DFT results

At the r²SCAN level, Fe3Pt [Cmcm, no. 63] shows a magnetic moment of 2.30 μ_B/atom. As measured, Fe3Pt (Cu3Au (L1_2) type, ordered, Pm-3m) has a saturation moment per atom of 2.2 μB (extrapolated to 0 K, magnetization).